Computed values

Ga3NO3 (R-3m) was studied in DFT-PBEsol, where its unit-cell volume (hexagonal axes, Z = 6) equals 432.4 Å³.
Within r²SCAN+rVV10, Cs2Mg19Te20 (P-4m2) is found to have a unit-cell volume of 1400 Å³, a number of atoms in the cell of 41 and a volume per atom of 34.15 Å³.
Within r²SCAN+rVV10, ordered GeSe0.5S1.5 (P2/c) is found to have a unit-cell volume of 276.6 Å³ and a number of atoms in the cell of 12.
Within TPSS, Ge3Sn (P-3m1) is found to have a unit-cell volume of 213.2 Å³, a number of formula units Z of 2 and a volume per atom of 26.65 Å³.